{"compound": "Cu3MgV4O14", "space_group": "P1", "method": "the RPA on the spins' coupling (on r2SCAN+U's orbitals)", "remark": "too small to rank the orders", "energy of antiparallel relative to parallel spins in the random phase approximation [meV per magnetic atom]": -4}
{"compound": "monoclinic sodium nickel oxide", "method": "the RPA on the spins' coupling (on r2SCAN+U's orbitals)", "energy of antiparallel relative to parallel spins in the random phase approximation [meV per magnetic atom]": -6}